Computed values

Sr<sub>3</sub>Sc<sub>2</sub>O<sub>6</sub> in I4/mmm, no. 139, temperature: 300 | self-consistent phonons (a learned potential corrected by PBEsol, on DFT's structure as the potential relaxed it when warm) | minimum static SCPH frequency in the superlattice at 300 K with a PBEsol-corrected potential -20 cm⁻¹ | static frequency of the softest cell-doubling phonon at 300 K (SCPH, PBEsol-corrected potential) -20 cm⁻¹ | lowest static ω<sub>opt</sub>(Γ) (SCPH, 300 K, PBEsol-corrected potential) 75 cm⁻¹ | anharmonicity score σ^A with nuclear quantum effects at T = 300 K from SCPH using an ML potential corrected to PBEsol 0.258 | volume per atom at 300 K (SCPH, PBEsol-corrected ML potential) 14.95 A^3/atom | onset temperature of dynamic stability by SCPH using a PBEsol-corrected machine-learning potential 370 K